First-principles data

When GaInAs₂ (Cm, monoclinic) is calculated with PBEsol, the conventional cell volume is 203.7 Å³ and the number of atoms in the cell is 8.
We ran EAM (force field) on Pt4Pd3 (Immm) and found that its volume of the unit cell is 207.0 Å³ and its number of formula units Z is 2.
We ran PBEsol on Nb2Ti3N5 (P-6m2) and found that its conventional cell volume is 99.97 Å³ and its number of formula units Z is 1.
When Rb₄GeO₄ (P1̄, triclinic) is calculated with r2SCAN, the unit cell volume (18 atoms) is 381.1 Å³.
We ran TM on D022 NbPd3 (I4/mmm) and found that its cell volume V is 121.0 Å³ and its number of formula units Z is 2.
When HP3-silicon(IV) sulfide is calculated with B3LYP, the volume of the unit cell is 287.3 Å³, the number of formula units Z is 4 and the volume per atom is 23.94 Å³.
When Cd₂Zn₂SSe₂Te (P1, triclinic) is calculated with Stillinger-Weber (force field), the volume of the conventional unit cell (8 atoms) is 206.7 Å³ and the volume per atom is 25.84 Å³.
When cubic rhenium(VI) oxide (Pm3̄m, cubic) is calculated with r2SCAN, the conventional cell volume (4 atoms) is 52.56 Å³ and the volume per atom is 13.14 Å³.
When LaAl2Sb2 (P-3m1) is calculated with r2SCAN, the volume of the conventional unit cell is 136.0 Å³ and the number of atoms in the cell is 5.
We ran r2SCAN on SnCu₂Te₃ (Imm2, orthorhombic) and found that its cell volume (Z = 2) is 344.5 Å³.
We ran LDA on In3GaSb4 (P-43m) and found that its volume of the unit cell is 257.8 Å³, its number of formula units Z is 1 and its volume per atom is 32.23 Å³.
When InYSe₃ (Pnma, orthorhombic) is calculated with r2SCAN+rVV10, the volume of the conventional unit cell is 487.6 Å³ and the number of formula units Z is 4.
When Hg₂Zn₂SSe₃ (R3m, rhombohedral) is calculated with r2SCAN, the conventional cell volume (hexagonal axes, 24 atoms) is 603.1 Å³ and the volume per atom is 25.13 Å³.
When cubic BaF2 (Fm-3m) is calculated with BLYP, the volume of the unit cell (12 atoms) is 252.1 Å³.
We ran PET-MAD-S 1.6 (machine-learned potential) on Au2Ag3 (R-3m) and found that its volume of the conventional unit cell (hexagonal axes, Z = 3) is 263.2 Å³ and its volume per atom is 17.55 Å³.
We ran optB88-vdW on Ta₂Sn₂Pb₄O₁₃ (Imm2, orthorhombic) and found that its unit cell volume (42 atoms) is 625.0 Å³.